Q: What does DFT-PBEsol give for NbRh in P4/mmm?
A: The basal-plane ρλ is 5.694 10⁻¹⁶ Ω m² and the (ρλ)_c is 5.546 10⁻¹⁶ Ω m².

As measured, unstrained SiO2 (quartz, P3121) has a thermal conductivity of 7.6 W/(m K) (293 K), a thermal conductivity of 7.24 W/(m K) (single crystal, in the basal plane, 273 K) and a thermal conductivity of 11.6 W/(m K) (single crystal, along c, 273 K).
Task: estimate the DFT-PBEsol result for alpha-quartz silica in P3$_{1}$21 (biaxially strained by -1.2% in the (0001) plane).
Answer: min. optical phonon freq. at Γ (imag. as negative) 124.6 cm⁻¹, isotropic average of the lattice thermal conductivity tensor at 300 K 6.147 W/m-K, κ$_{lat}$ ⊥ c at 300 K 4.668 W/m-K, κ$_{L}$ along the c axis at 300 K 9.107 W/m-K and Tr(κ$_{L}$)/3 at 300 K with zero isotopic mass variance 6.160 W/m-K

Task: estimate the r2SCAN+rVV10 result for Ti$_{2}$RuBeP$_{2}$ in Pmc2$_{1}$.
Answer: mass density 5.82 g/cm^3, cohesive energy per atom 5.57 eV/atom and total DOS at the Fermi energy 0.48 per eV per atom

Experiment gives PbTiO3 (P4mm) at ambient pressure a thermal conductivity of 2 W/(m K) (single crystal).
Q: What does PET-MAD-S 1.6 (machine-learned potential) give for tetragonal lead titanate in P4mm (at p = 4 GPa)?
A: The isotropic average of the lattice thermal conductivity tensor at 300 K is 4.304 W/m-K, the κ$_{lat}$ ⊥ c at 300 K is 5.032 W/m-K, the κ$_{L}$ along the c axis at 300 K is 2.849 W/m-K and the Tr(κ$_{L}$)/3 at 300 K with zero isotopic mass variance is 4.315 W/m-K.

Task: estimate the PET-OMat-S (machine-learned potential) result for Si5GeSn4 in R3m.
Answer: formation energy from the elements 0.13 eV/atom

Q: What does r2SCAN+rVV10 give for Bi$_{4}$O$_{5}$S in Pmn2$_{1}$?
A: The mass density is 9.14 g/cm^3, the cohesive energy per atom is 3.92 eV/atom and the total DOS at the Fermi energy is 0.042 per eV per atom.

Q: What does PET-OMat-S (machine-learned potential) give for a (010)-oriented surface of CoNiGeSi in Pmc2$_{1}$ (slab thickness = 5.9 Å)?
A: The surface energy per unit area is 1.88 J/m2.

Q: What does DFT-PBEsol give for tetragonal titanium hydride?
A: The density of states N(E) averaged over approximately E$_{F}$ ± 0.2 eV is 0.384 states/eV per atom, the ħω_p (directional average) is 3.180 eV, the ω$_{p}$ (basal plane) is 3.143 eV, the intraband plasma frequency ω$_{p}$ (E ∥ c) is 3.252 eV, the product of resistivity and electron mean free path, averaged over directions is 15.00 10⁻¹⁶ Ω m² and the basal-plane ρλ is 15.38 10⁻¹⁶ Ω m².

Task: estimate the PBE+D3(BJ) result for zinc-blende CdSe in F-43m (+2.4% biaxial strain in the (001) plane).
Answer: ΔE vs. the undeformed cell 3.632 meV/atom and average of the two in-plane principal stresses (tension taken as positive) 0.835 GPa

Q: What does optB88-vdW give for magnesium germanium nitride (MgGeN$_{2}$) in R3m (biaxially strained by +0.75% in the (0001) plane)?
A: The volume is 12.7 Å³/atom.

Q: What does r2SCAN+rVV10 give for Y$_{2}$RuSi$_{3}$ in P6/mmm?
A: The volume is 18.9 Å³/atom.

Task: estimate the DFT (r2SCAN) result for W$_{2}$B$_{3}$ in Cmcm.
Answer: mass density 14.17 g/cm^3, cohesive energy per atom 7.09 eV/atom and total DOS at the Fermi energy 0.356 per eV per atom

Task: estimate the DFT (r2SCAN) result for 2H-NaTaS$_{2}$.
Answer: mass density 6.33 g/cm^3, formation energy ΔE$_{cp}$ relative to the most competing phases 9 meV/atom and cohesive energy per atom 5.10 eV/atom

Task: estimate the PBE force theorem result for Ni3Zn in Pm-3m (transition: Curie).
Answer: Curie–Weiss temperature from the magnetic force theorem 221 K, spin-wave bandwidth (magnetic force theorem) 333 meV and spin-wave stiffness D from the magnetic force theorem 594 meV Å²

Q: What does r2SCAN+U give for BaFe2O4 in I-4?
A: The calculated smallest direct band-gap energy E$_{g}$,dir is 3.34 eV.

Q: What does a learned potential, on a structure that the potential relaxed and DFT didn't give for Ca$_{3}$AlSb$_{3}$ in C2/m?
A: The MLIP-relaxed volume (no DFT relaxation) is 29.84 Å³/atom, the E$_{f}$ (MLIP energy and geometry, not DFT-relaxed) is -0.911 eV/atom and the ML-potential decomposition energy (negative if stable, structure relaxed by the potential and not by DFT) is 57 meV/atom.